Simulation summary

[r2SCAN] LaCuGe3 [Cmmm]: La-5d N(EF) per eV per La atom = 0.35, La-4f N(EF) per eV per La atom = 0.11, Cu-3d N(EF) per eV per Cu atom = 0.091, Ge-4s N(EF) per eV per Ge atom = 0.053, Ge-4p N(EF) per eV per Ge atom = 0.24
[r2SCAN] rhombohedral Al7 Ga12 Zn1 [R-3]: Zn-3d N(EF) per eV per Zn atom = 0.018, Ga-4s N(EF) per eV per Ga atom = 0.11, Ga-4p N(EF) per eV per Ga atom = 0.27, Al-3p N(EF) per eV per Al atom = 0.22
[r2SCAN] TiCrB4 [Immm]: Ti-3d N(EF) per eV per Ti atom = 0.35, Cr-3d N(EF) per eV per Cr atom = 0.56, B-2p N(EF) per eV per B atom = 0.053
[r2SCAN] trigonal Al2 Cu4 Ti3 [P-3m1]: Ti-3d N(EF) per eV per Ti atom = 0.65, Cu-3d N(EF) per eV per Cu atom = 0.073, Al-3p N(EF) per eV per Al atom = 0.12
[r2SCAN] hexagonal Ca2 Ni1 P3 Zn2 [P6_3/mmc]: Ca-3d N(EF) per eV per Ca atom = 0.10, Ni-3d N(EF) per eV per Ni atom = 1.11, Zn-3d N(EF) per eV per Zn atom = 0.001, P-3p N(EF) per eV per P atom = 0.19
[r2SCAN] Y4CuBi [P21/m]: Y-4d N(EF) per eV per Y atom = 0.73, Cu-3d N(EF) per eV per Cu atom = 0.069, Bi-6s N(EF) per eV per Bi atom = 0.011, Bi-6p N(EF) per eV per Bi atom = 0.13
[r2SCAN] orthorhombic Ge1 La1 Pt1 [Imm2]: La-5d N(EF) per eV per La atom = 0.55, La-4f N(EF) per eV per La atom = 0.071, Pt-5d N(EF) per eV per Pt atom = 0.11, Ge-4s N(EF) per eV per Ge atom = 0.027, Ge-4p N(EF) per eV per Ge atom = 0.22
[r2SCAN] orthorhombic Pd3 Si3 Zr1 [Cmcm]: Zr-4d N(EF) per eV per Zr atom = 0.54, Pd-4d N(EF) per eV per Pd atom = 0.15, Si-3p N(EF) per eV per Si atom = 0.20